[PET-OMat-S (machine-learned potential)] Ti4CN3 (Cmmm): unit cell volume (Z = 2) = 156.2 Å³
[MACE-MPA-0 (machine-learned potential)] ZnCdSb2P2 (P1): conventional cell volume (6 atoms) = 155.7 Å³
[PBEsol+U] half-Heusler HoPdBi: unit cell volume (Z = 4) = 301.8 Å³
[DFT (PBE)] rhombohedral Cs2GeCl3I3 (R3m): cell volume (hexagonal axes) = 1075 Å³, number of atoms in the cell = 27
[r2SCAN meta-GGA] hexagonal Y3PdAl5 (P-62m): unit-cell volume (9 atoms) = 185.6 Å³, volume per atom = 20.62 Å³
[optB88-vdW] Rb2AuAgSe2 (C2/m): unit cell volume (Z = 2) = 432.5 Å³
[r2SCAN meta-GGA] monoclinic Cd3S2Te (C2/c): unit cell volume = 552.9 Å³, number of formula units Z = 4, volume per atom = 23.04 Å³
[HSE06 hybrid DFT] Li2IBr (P3m1): volume of the unit cell = 115.6 Å³, number of formula units Z = 1
[r2SCAN+D3(BJ)-ATM] trigonal BaSrGa4O8 (P-31m): volume of the conventional unit cell (14 atoms) = 202.4 Å³
[MACE-MPA-0+D3(BJ) (machine-learned potential)] trigonal CaZn5S4Se2 (P3m1): unit cell volume = 264.1 Å³, number of atoms in the cell = 12
[r2SCAN+rVV10] rhombohedral La2C (R-3m): cell volume V (hexagonal axes, 9 atoms) = 248.8 Å³
[r2SCAN meta-GGA] monoclinic KPbF5 (C2/c): unit-cell volume (28 atoms) = 574.8 Å³
[SCAN] δ-Ni2Al3: volume of the conventional unit cell (Z = 1) = 66.75 Å³, volume per atom = 13.35 Å³
[SevenNet-0 (machine-learned potential)] monoclinic Pb3SeSTe (C2/c): volume of the conventional unit cell = 741.1 Å³, number of formula units Z = 4, volume per atom = 30.88 Å³
[DFT (PBEsol)] orthorhombic TaNbP2 (Pmm2): unit cell volume = 124.0 Å³, number of formula units Z = 2
[DFT (PBEsol)] MoSi2-type Ti2Pd (I4/mmm): unit cell volume = 93.29 Å³, number of atoms in the cell = 6, volume per atom = 15.55 Å³